crystal, theory, interface energy [J/m²]
PtAl2–H-terminated diamond(111) interface, r2SCAN meta-GGA, 0.27
Zn–GaAs(110) interface, r2SCAN meta-GGA, 0.69